Computed values

Calculations on orthorhombic Au3LaSn2 in Immm, No. 71 with r2SCAN yield an absorptive part of the interband relative permittivity at 3 eV of 9.8 and an absorptive part of the interband relative permittivity at 5 eV of 6.6.
With r2SCAN+U, we obtain for Cs2SrCoF6 in Fm-3m an energy above the ground-state hull of 14 meV per atom and a density of 4.89 g/cm3.
Calculations on monoclinic SSeV in Cm, No. 8 (no spin) with vdW-DF2 (remark: doubtful: it includes the strain energy of another functional's geometry) yield an energy relative to the ferromagnetically initialized configuration of 158.6 meV per V atom.
With r2SCAN, we obtain for monoclinic Ca3La2O12Te2 in P21/c, No. 14 an E_form of -2.65 eV/atom.